First-principles data

r²SCAN+U predicts that VInZnF6 in C2 has a specific heat capacity at constant volume c_V (T = 298 K) of 0.565 J/g·K. r²SCAN+rVV10 predicts that cubic cesium cadmium trichloride has a specific heat capacity at constant volume c_V (T = 298 K) of 0.343 J/g·K. DFT (r2SCAN) predicts that TiSc2O5 in Pnma has a specific heat capacity at constant volume c_V (T = 298 K) of 0.690 J/g·K. r²SCAN+rVV10 gives AuBa2As in Fm-3m a specific heat capacity at constant volume c_V (T = 298 K) of 0.180 J/g·K.